trigonal TlAgIrBr6 (space group P312) by r2SCAN+rVV10 -> total magnetic moment 0.89 μB/formula unit
orthorhombic BaCaSi4 (space group Pnma) by LAK -> total magnetic moment 0.00 μB/formula unit